Simulation summary

crystal  space group  functional  result
FeB-type HfB  -  the Boltzmann equation for a metal (on r2SCAN's electron-phonon coupling, with PBEsol's spin-orbit correction)  r2SCAN electron mean free path at 300 K, including any spin-orbit correction 7.0 nm; phonon-limited electrical resistivity at 300 K (r2SCAN, including any spin-orbit correction) 17.77 μΩ cm; r2SCAN square-wire resistivity ρ (w = 8 nm, T = 300 K, any SOC correction included) 17.0 μΩ cm; electron transport relaxation time τ_tr at 300 K (Drude model, r2SCAN, incl. any SOC correction) 11.9 fs; resistivity anisotropy ρ_max/ρ_min 2.34; e-ph-limited resistivity at 300 K, minimised over current direction 11.10 μΩ cm
Sc₃Ni₄Ge₄  Immm  phonons alone in r2SCAN, at 300 K  r2SCAN electron mean free path at 300 K, including any spin-orbit correction 5.9 nm; phonon-limited electrical resistivity at 300 K (r2SCAN, including any spin-orbit correction) 44.63 μΩ cm
Pr₂Rh₂Ge  C2/c  phonons alone in r2SCAN, at 300 K  r2SCAN electron mean free path at 300 K, including any spin-orbit correction 1.6 nm; phonon-limited electrical resistivity at 300 K (r2SCAN, including any spin-orbit correction) 145.97 μΩ cm